Simulation summary

InCa3P3 in Pnma, #62, point defect In_P, 4c lattice site at (0.05, 0.25, 0.37) in reduced coordinates | DD-RSH-CAM (remark: further charges may be stable) | (4+/3+) charge transition level above the VBM: 0.07 eV | (4+/3+) charge transition level below the CBM: 1.75 eV | (3+/+) charge transition level above the VBM: 0.14 eV | (3+/+) charge transition level below the CBM: 1.68 eV | (+/0) charge transition level above the VBM: 0.47 eV | (+/0) charge transition level below the CBM: 1.35 eV